Simulation summary

HfMnCo₂Ir₂Al₂ in P4̄m2, #115
functional: r²SCAN
convex hull distance ΔE_hull: 0.0 meV atom⁻¹
atomisation energy per atom: 5.80 eV per atom
DOS at the Fermi level: 0.18 per eV per atom
bare Sommerfeld coefficient: 3.36 mJ/(mol K²)
density: 11.92 g cm⁻³
ΔE_f with SOC: -0.737 eV per atom

Zr4Mn2Ge5 in Ibam
functional: r²SCAN
convex hull distance ΔE_hull: 50 meV atom⁻¹
atomisation energy per atom: 5.09 eV per atom
DOS at the Fermi level: 0.38 per eV per atom
bare Sommerfeld coefficient: 9.9 mJ/(mol K²)
density: 7.18 g cm⁻³

Ag₁₂GaSn₃ in P4/mmm, #123
functional: r²SCAN
convex hull distance ΔE_hull: 45 meV atom⁻¹
atomisation energy per atom: 2.90 eV per atom
DOS at the Fermi level: 0.29 per eV per atom
bare Sommerfeld coefficient: 10.7 mJ/(mol K²)
density: 9.72 g cm⁻³
ΔE_f with SOC: 0.043 eV per atom

Na₂TlNiO₄ in P2/m, #10
functional: r2SCAN+U
convex hull distance ΔE_hull: 92 meV atom⁻¹
DOS at the Fermi level: 0.03 per eV per atom
bare Sommerfeld coefficient: 0.64 mJ/(mol K²)
density: 6.60 g cm⁻³
ΔE_f with SOC: -1.221 eV per atom

PdGaAl₂ in P2₁/m, #11
functional: r²SCAN
convex hull distance ΔE_hull: 123 meV atom⁻¹
atomisation energy per atom: 3.92 eV per atom
DOS at the Fermi level: 0.27 per eV per atom
bare Sommerfeld coefficient: 2.56 mJ/(mol K²)
density: 5.99 g cm⁻³

ZrCu₄Al₂ in P2₁/m, #11
functional: r²SCAN
convex hull distance ΔE_hull: 64 meV atom⁻¹
atomisation energy per atom: 4.35 eV per atom
DOS at the Fermi level: 0.41 per eV per atom
bare Sommerfeld coefficient: 6.72 mJ/(mol K²)
density: 6.74 g cm⁻³

KFeUS₃ in Cmcm, #63
functional: r²SCAN
convex hull distance ΔE_hull: 0.0 meV atom⁻¹
atomisation energy per atom: 4.76 eV per atom
DOS at the Fermi level: 0.33 per eV per atom
bare Sommerfeld coefficient: 4.68 mJ/(mol K²)
density: 4.93 g cm⁻³
ΔE_f with SOC: -1.442 eV per atom

CaIrIn₄ in Cmcm, #63
functional: r²SCAN
convex hull distance ΔE_hull: 24 meV atom⁻¹
atomisation energy per atom: 3.58 eV per atom
DOS at the Fermi level: 0.42 per eV per atom
bare Sommerfeld coefficient: 5.94 mJ/(mol K²)
density: 8.19 g cm⁻³
ΔE_f with SOC: -0.439 eV per atom

Sr2Ni3 in P-3m1
functional: r2SCAN+rVV10
convex hull distance ΔE_hull: 0.0 meV atom⁻¹
atomisation energy per atom: 3.75 eV per atom
DOS at the Fermi level: 0.64 per eV per atom
bare Sommerfeld coefficient: 7.55 mJ/(mol K²)
density: 4.74 g cm⁻³

thiospinel Ni₂CoS₄ in Fd3̄m, #227
functional: r²SCAN
convex hull distance ΔE_hull: 38 meV atom⁻¹
atomisation energy per atom: 4.18 eV per atom
DOS at the Fermi level: 0.39 per eV per atom
bare Sommerfeld coefficient: 6.51 mJ/(mol K²)
density: 4.71 g cm⁻³

BaCaSn₃ in Cmce, #64
functional: r²SCAN
convex hull distance ΔE_hull: 12 meV atom⁻¹
atomisation energy per atom: 3.49 eV per atom
DOS at the Fermi level: 0.13 per eV per atom
bare Sommerfeld coefficient: 1.50 mJ/(mol K²)
density: 5.34 g cm⁻³
ΔE_f with SOC: -0.707 eV per atom

Dy₁₂Re₅C₁₅ in P6̄2m, #189
functional: r²SCAN
remark: 4f levels left out
convex hull distance ΔE_hull: 11 meV atom⁻¹
DOS at the Fermi level: 0.29 per eV per atom
bare Sommerfeld coefficient: 21.8 mJ/(mol K²)
density: 10.09 g cm⁻³
ΔE_f with SOC: -0.516 eV per atom

VFe2Pd6 in C2/m
functional: r²SCAN
convex hull distance ΔE_hull: 41 meV atom⁻¹
atomisation energy per atom: 4.48 eV per atom
DOS at the Fermi level: 0.74 per eV per atom
bare Sommerfeld coefficient: 15.84 mJ/(mol K²)
density: 10.33 g cm⁻³

Ti₄GaC₂Se in P6̄m2, #187
functional: r²SCAN
convex hull distance ΔE_hull: 23 meV atom⁻¹
atomisation energy per atom: 5.93 eV per atom
DOS at the Fermi level: 0.26 per eV per atom
bare Sommerfeld coefficient: 4.80 mJ/(mol K²)
density: 5.58 g cm⁻³

MoAlB₄ in Immm, #71
functional: r²SCAN
convex hull distance ΔE_hull: 43 meV atom⁻¹
atomisation energy per atom: 5.88 eV per atom
DOS at the Fermi level: 0.27 per eV per atom
bare Sommerfeld coefficient: 3.84 mJ/(mol K²)
density: 5.38 g cm⁻³

Mg5Au3 in I4/mcm
functional: r²SCAN
convex hull distance ΔE_hull: 0.0 meV atom⁻¹
atomisation energy per atom: 2.90 eV per atom
DOS at the Fermi level: 0.18 per eV per atom
bare Sommerfeld coefficient: 3.44 mJ/(mol K²)
density: 7.90 g cm⁻³
ΔE_f with SOC: -0.558 eV per atom